Computed values

Within HSE06 with spin–orbit coupling, free holes in tetragonal Ba4 Bi2 O1 (I4mm, No. 107) is found to have a highest power factor over relaxation time (300 K) of 3.5 ×10¹⁰ W/(m K² s), a highest power factor over relaxation time (600 K) of 7.9 ×10¹⁰ W/(m K² s) and a highest power factor over relaxation time (900 K) of 12 ×10¹⁰ W/(m K² s).
Within HSE06 with spin–orbit coupling, conduction-band electrons in tetragonal Ga1 In1 Mg1 Te4 (I4̄, No. 82) is found to have a highest power factor over relaxation time (300 K) of 11 ×10¹⁰ W/(m K² s), a highest power factor over relaxation time (600 K) of 37 ×10¹⁰ W/(m K² s) and a highest power factor over relaxation time (900 K) of 64 ×10¹⁰ W/(m K² s).
Free holes in hexagonal Cs1 S2 Sm1 (P6₃/mmc, No. 194) was studied in HSE06, where its highest power factor over relaxation time (300 K) equals 13 ×10¹⁰ W/(m K² s), its highest power factor over relaxation time (600 K) equals 27 ×10¹⁰ W/(m K² s) and its highest power factor over relaxation time (900 K) equals 45 ×10¹⁰ W/(m K² s).
Electrons in CaZn2Sb2 (P-3m1) was studied in HSE06 with spin–orbit coupling, where its highest power factor over relaxation time (300 K) equals 17 ×10¹⁰ W/(m K² s), its highest power factor over relaxation time (600 K) equals 46 ×10¹⁰ W/(m K² s) and its highest power factor over relaxation time (900 K) equals 77 ×10¹⁰ W/(m K² s).
Within HSE06 with spin–orbit coupling, conduction-band electrons in orthorhombic Ag1 Bi2 In1 S5 (Cmc2₁, No. 36) is found to have a highest power factor over relaxation time (with a coefficient of at least 100 microvolt per K, 300 K) of 4.9 ×10¹⁰ W/(m K² s).
Within r2SCAN with spin–orbit coupling, holes in C11H8Cl2N2OZn (C2/c) is found to have a highest power factor over relaxation time (300 K) of 4.4 ×10¹⁰ W/(m K² s), a highest power factor over relaxation time (600 K) of 4.0 ×10¹⁰ W/(m K² s) and a highest power factor over relaxation time (900 K) of 3.3 ×10¹⁰ W/(m K² s).
Holes in Zn3Ta2O8 (C2/c) was studied in r2SCAN with spin–orbit coupling (remark: The holes are so heavy that they may hop rather than move in bands, which the calculation assumes), where its highest power factor over relaxation time (300 K) equals 14 ×10¹⁰ W/(m K² s).
Free holes in monoclinic F12 Th1 Zr2 (C2/m, No. 12) was studied in HSE06 with spin–orbit coupling (remark: The holes are so heavy that they may hop rather than move in bands, which the calculation assumes), where its highest power factor over relaxation time (300 K) equals 8.1 ×10¹⁰ W/(m K² s), its highest power factor over relaxation time (600 K) equals 6.9 ×10¹⁰ W/(m K² s) and its highest power factor over relaxation time (900 K) equals 6.1 ×10¹⁰ W/(m K² s).
Electrons in SrSnS2 (Cm) was studied in r2SCAN with spin–orbit coupling (remark: The undoped crystal's own electrons and holes change the coefficient by 10 μV/K or more up to 10¹⁸ per cm³ at 900 K, and the second set's often at heavier doping and lower temperature too. Those values hang on the gap, and on giving electrons and holes the same relaxation time. r2SCAN usually makes a gap too narrow. HSE06 gives these bands a gap of 0.82 eV), where its highest power factor over relaxation time (with a coefficient of at least 100 microvolt per K, 900 K) equals 28 ×10¹⁰ W/(m K² s).
Conduction-band electrons in cubic As1 Au1 Sr2 (Fm3̄m, No. 225) was studied in HSE06 with spin–orbit coupling, where its highest power factor over relaxation time (300 K) equals 32 ×10¹⁰ W/(m K² s), its highest power factor over relaxation time (600 K) equals 93 ×10¹⁰ W/(m K² s) and its highest power factor over relaxation time (900 K) equals 150 ×10¹⁰ W/(m K² s).
Free holes in alpha-lanthanum disulphide (P2₁/c, No. 14) was studied in r2SCAN with spin–orbit coupling (remark: The undoped crystal's own electrons and holes change the coefficient by 10 μV/K or more up to 10¹⁸ per cm³ at 900 K, and the second set's often at heavier doping and lower temperature too. Those values hang on the gap, and on giving electrons and holes the same relaxation time. r2SCAN usually makes a gap too narrow. HSE06 gives these bands a gap of 1.33 eV), where its highest power factor over relaxation time (300 K) equals 20 ×10¹⁰ W/(m K² s), its highest power factor over relaxation time (600 K) equals 39 ×10¹⁰ W/(m K² s) and its highest power factor over relaxation time (900 K) equals 53 ×10¹⁰ W/(m K² s).
Free holes in rhombohedral Pb1 Sb2 Te4 (R3̄m, No. 166) was studied in r2SCAN with spin–orbit coupling (remark: The undoped crystal's own electrons and holes change the coefficient by 10 μV/K or more up to 10¹⁸ per cm³ at 300 K, up to 10¹⁹ at 600 K and up to 10²⁰ at 900 K, and the second set's often at heavier doping and lower temperature too. Those values hang on the gap, and on giving electrons and holes the same relaxation time. r2SCAN usually makes a gap too narrow. HSE06 gives these bands a gap of 0.12 eV), where its highest power factor over relaxation time (300 K) equals 14 ×10¹⁰ W/(m K² s), its highest power factor over relaxation time (600 K) equals 33 ×10¹⁰ W/(m K² s) and its highest power factor over relaxation time (900 K) equals 55 ×10¹⁰ W/(m K² s).
Holes in YCu3S3 (P-31m) was studied in r2SCAN with spin–orbit coupling, where its highest power factor over relaxation time (300 K) equals 13 ×10¹⁰ W/(m K² s), its highest power factor over relaxation time (600 K) equals 34 ×10¹⁰ W/(m K² s) and its highest power factor over relaxation time (900 K) equals 49 ×10¹⁰ W/(m K² s).
Conduction-band electrons in rhombohedral Sr₃Bi₂ (tristrontium dibismuthide) (R3̄, No. 148) was studied in r2SCAN with spin–orbit coupling (remark: The undoped crystal's own electrons and holes change the coefficient by 10 μV/K or more up to 10¹⁸ per cm³ at 300 K, up to 10¹⁹ at 600 K and up to 10²⁰ at 900 K, and the second set's often at heavier doping and lower temperature too. Those values, of which some even have their sign reversed, hang on the gap, and on giving electrons and holes the same relaxation time. r2SCAN usually makes a gap too narrow. HSE06 gives these bands a gap of 0.25 eV), where its highest power factor over relaxation time (with a coefficient of at least 100 microvolt per K, 300 K) equals 2.2 ×10¹⁰ W/(m K² s).
Within r2SCAN with spin–orbit coupling, conduction-band electrons in orthorhombic O7 Se1 Te2 (Pmn2₁, No. 31) is found to have a highest power factor over relaxation time (300 K) of 15 ×10¹⁰ W/(m K² s), a highest power factor over relaxation time (600 K) of 27 ×10¹⁰ W/(m K² s) and a highest power factor over relaxation time (900 K) of 31 ×10¹⁰ W/(m K² s).
Holes in alpha-GeTe (R3m) was studied in r2SCAN with spin–orbit coupling (remark: The undoped crystal's own electrons and holes change the coefficient by 10 μV/K or more up to 10¹⁸ per cm³ at 600 K and up to 10¹⁹ at 900 K, and the second set's often at heavier doping and lower temperature too. Those values hang on the gap, and on giving electrons and holes the same relaxation time. r2SCAN usually makes a gap too narrow. HSE06 gives these bands a gap of 0.61 eV), where its highest power factor over relaxation time (300 K) equals 21 ×10¹⁰ W/(m K² s), its highest power factor over relaxation time (600 K) equals 64 ×10¹⁰ W/(m K² s) and its highest power factor over relaxation time (900 K) equals 120 ×10¹⁰ W/(m K² s).
Within HSE06 with spin–orbit coupling, free holes in tetragonal Cu₃PSe₄ (copper selenophosphate) (I4̄2m, No. 121) is found to have a highest power factor over relaxation time (with a coefficient of at least 100 microvolt per K, 300 K) of 10 ×10¹⁰ W/(m K² s).
Free holes in monoclinic Bi1 O4 Sc1 (P2/c, No. 13) was studied in HSE06 with spin–orbit coupling, where its highest power factor over relaxation time (300 K) equals 21 ×10¹⁰ W/(m K² s), its highest power factor over relaxation time (600 K) equals 34 ×10¹⁰ W/(m K² s) and its highest power factor over relaxation time (900 K) equals 38 ×10¹⁰ W/(m K² s).
Within r2SCAN with spin–orbit coupling, free holes in triclinic C₄H₆AgN₃O₃S (P1̄, No. 2) (remark: The holes are so heavy that they may hop rather than move in bands, which the calculation assumes) is found to have a highest power factor over relaxation time (300 K) of 4.7 ×10¹⁰ W/(m K² s), a highest power factor over relaxation time (600 K) of 4.8 ×10¹⁰ W/(m K² s) and a highest power factor over relaxation time (900 K) of 4.1 ×10¹⁰ W/(m K² s).
Free holes in beta-zinc tetraborate was studied in HSE06 with spin–orbit coupling, where its highest power factor over relaxation time (300 K) equals 9.6 ×10¹⁰ W/(m K² s), its highest power factor over relaxation time (600 K) equals 22 ×10¹⁰ W/(m K² s) and its highest power factor over relaxation time (900 K) equals 32 ×10¹⁰ W/(m K² s).
Within r2SCAN with spin–orbit coupling, free holes in hexagonal Ba1 Si1 Zn1 (P6₃/mmc, No. 194) (remark: The undoped crystal's own electrons and holes change the coefficient by 10 μV/K or more up to 10²¹ per cm³ at 300 K, up to 10²¹ at 600 K and up to 10²¹ at 900 K, and the second set's often at heavier doping and lower temperature too. Those values, of which some even have their sign reversed, hang on the overlap, and on giving electrons and holes the same relaxation time. r2SCAN can close a real gap. HSE06 gives these bands no gap) is found to have a highest power factor over relaxation time (600 K) of 1.1 ×10¹⁰ W/(m K² s) and a highest power factor over relaxation time (900 K) of 3.9 ×10¹⁰ W/(m K² s).
Within r2SCAN with spin–orbit coupling, free holes in orthorhombic Ir2 Sb2 Sc1 Ta1 (Pmn2₁, No. 31) (remark: The undoped crystal's own electrons and holes change the coefficient by 10 μV/K or more up to 10¹⁹ per cm³ at 900 K, and the second set's often at heavier doping and lower temperature too. Those values hang on the gap, and on giving electrons and holes the same relaxation time. HSE06 gives these bands a gap of 1.12 eV) is found to have a highest power factor over relaxation time (300 K) of 6.0 ×10¹⁰ W/(m K² s), a highest power factor over relaxation time (600 K) of 12 ×10¹⁰ W/(m K² s) and a highest power factor over relaxation time (900 K) of 18 ×10¹⁰ W/(m K² s).
Within HSE06 with spin–orbit coupling, conduction-band electrons in tetragonal ordered Mg₂Ge₀.₅Si₀.₅ (P4/mmm, No. 123) is found to have a highest power factor over relaxation time (300 K) of 8.7 ×10¹⁰ W/(m K² s), a highest power factor over relaxation time (600 K) of 35 ×10¹⁰ W/(m K² s) and a highest power factor over relaxation time (900 K) of 75 ×10¹⁰ W/(m K² s).
Within r2SCAN with spin–orbit coupling, free holes in triclinic C1 Cl4 Cu1 Ga1 O1 (P1̄, No. 2) (remark: The holes are so heavy that they may hop rather than move in bands, which the calculation assumes) is found to have a highest power factor over relaxation time (300 K) of 3.3 ×10¹⁰ W/(m K² s), a highest power factor over relaxation time (600 K) of 3.2 ×10¹⁰ W/(m K² s) and a highest power factor over relaxation time (900 K) of 3.0 ×10¹⁰ W/(m K² s).